DFT results

At the DFT (r2SCAN) level, trigonal Er₂O₂S [P3̄m1] shows a vibrational entropy (50 K) of 9.0 J/(mol K), a vibrational entropy (100 K) of 33.0 J/(mol K), a vibrational entropy (200 K) of 81.5 J/(mol K), a vibrational entropy (298 K) of 120.5 J/(mol K), a vibrational entropy (600 K) of 199.5 J/(mol K) and a vibrational entropy (1000 K) of 261.0 J/(mol K).
At the DFT (r2SCAN) level, amorphous Fe60P24B10Ta6 (remark: a learned potential made the glass) shows a vibrational entropy at 300 K of 3.14 k_B per atom and a zero-point energy of 46.3 meV/atom.
According to DFT (r2SCAN), rhombohedral Ca₂BiZrO₆ [R3] has a vibrational entropy (50 K) of 13 J/(mol K), a vibrational entropy (100 K) of 52 J/(mol K), a vibrational entropy (200 K) of 144 J/(mol K), a vibrational entropy (298 K) of 220 J/(mol K), a vibrational entropy (600 K) of 378 J/(mol K) and a vibrational entropy (1000 K) of 502 J/(mol K).
According to DFT (r2SCAN), trigonal Mg₂ZnP₂ [P3m1] has a vibrational entropy (50 K) of 10.5 J/(mol K), a vibrational entropy (100 K) of 40.5 J/(mol K), a vibrational entropy (200 K) of 98.0 J/(mol K), a vibrational entropy (298 K) of 141.0 J/(mol K), a vibrational entropy (600 K) of 223.5 J/(mol K) and a vibrational entropy (1000 K) of 286.0 J/(mol K).
At the PBEsol+DMFT level, trigonal MoVS₂Se₂ [P3m1] (external pressure of 4 GPa) shows an electronic heat capacity coefficient γ of 12.954 mJ/(mol K²).
According to DFT (r2SCAN), tetragonal La₂MnPt₄Sn₃ [P4̄m2] has an energy above hull of 59 meV/atom, a cohesive energy of 5.30 eV/atom, a states at Fermi level of 0.49 per eV per atom, an unenhanced Sommerfeld coefficient of 11.5 mJ/(mol K²), a density of 11 g/cm³ and a formation energy with spin-orbit coupling of -0.914 eV/atom.
At the r²SCAN+rVV10 level, non-crystalline TaSiOx (Ta:Si = 70:30) (remark: a learned potential made the glass) shows a vibrational entropy at 300 K of 2.24 k_B per atom and a zero-point energy of 80.8 meV/atom.
At the PBEsol+DMFT level, orthorhombic FeCoB₂ [Amm2] shows an electronic heat capacity coefficient γ of 8.816 mJ/(mol K²).
At the PBEsol+DMFT level, LaCo3Cu2 [P6/mmm] shows an electronic heat capacity coefficient γ of 125.64 mJ/(mol K²).
At the DFT (r2SCAN) level, orthorhombic ordered LaGa₀.₅Al₂.₅ [Amm2] shows an energy above hull of 15 meV/atom, a cohesive energy of 4.10 eV/atom, a states at Fermi level of 0.32 per eV per atom, an unenhanced Sommerfeld coefficient of 3.04 mJ/(mol K²) and a density of 4.49 g/cm³.
At the r²SCAN+rVV10, harmonic, at constant volume level, orthorhombic Si₂Se [Cmcm] shows a harmonic heat capacity at 298 K by r2SCAN of 62.7 J/(mol K).
According to DFT (r2SCAN), orthorhombic NiZnGa [Amm2] has an energy above hull of 45 meV/atom, a cohesive energy of 3.27 eV/atom, a states at Fermi level of 0.39 per eV per atom, an unenhanced Sommerfeld coefficient of 2.73 mJ/(mol K²) and a density of 7.27 g/cm³.
According to r²SCAN+rVV10, Ta2NiTe6 [C2/m] has an energy above hull of 57 meV/atom, a cohesive energy of 4.39 eV/atom, a states at Fermi level of 0.28 per eV per atom, an unenhanced Sommerfeld coefficient of 6.03 mJ/(mol K²), a density of 8.07 g/cm³ and a formation energy with spin-orbit coupling of -0.314 eV/atom.
At the DFT (PBEsol) level, tetragonal MgBeSi₂P₄ [I4̄] shows a mean linear thermal expansion coefficient at 300 K of 3.347 10⁻⁶/K, a mean Grüneisen parameter at 300 K of 0.484, a heat capacity at constant pressure at 300 K of 160.16 J/(mol K) and an entropy at 298.15 K of 158.16 J/(mol K).
At the PBEsol+DMFT level, TiMnCoGa [F-43m] (-0.8% biaxial strain in the (001) plane) shows an electronic heat capacity coefficient γ of 46.52 mJ/(mol K²).
At the r²SCAN+rVV10 level, non-crystalline SnInMgOx (Sn:In:Mg = 49:34:17) (remark: a learned potential made the glass) shows a vibrational entropy at 300 K of 2.43 k_B per atom and a zero-point energy of 66.4 meV/atom.